First-principles data

cubic CaO(100)/tetragonal SnO(001) by r2SCAN+rVV10 => work of separation W_sep 0.296 J m⁻², shortest nearest-neighbour distance across the interface 3.65 Å, interface dipole -0.396 eV
hcp V (P63/mmc) by r2SCAN meta-GGA => net magnetic moment μ 0.00 μ_B/atom
Cu2 S3 Se1 Sn1 Zn1 (P1), O dopant on a S site (O_S) (site 2 of 3), site fraction 1/12 by r2SCAN+D3(BJ) (remark: doubtful: it includes the strain energy of another functional's geometry) => energy of substitution -0.32 eV
C8H7Cl2N3S (P-1) by HSE06 hybrid DFT => theoretical energy band gap 2.93 eV
Al1 Ba2 S4 (P-1) by r2SCAN+rVV10 => C11 78.9 GPa, C12 29.6 GPa, C13 21.6 GPa, C22 51.9 GPa, C23 33.9 GPa, C33 79.4 GPa
Pb4 Se1 Sn4 Te7 (R3m) by r2SCAN meta-GGA => formation enthalpy -0.40 eV atom⁻¹
PtSnTe (Pca21), Br on Te's site, in the growth that favours it most by r2SCAN with HSE06 band edges (remark: further charges may be stable) => defect formation energy at mid-gap 0.72 eV
C1 Ga1 Zr2 (R3m) by r2SCAN meta-GGA => formation enthalpy -0.80 eV atom⁻¹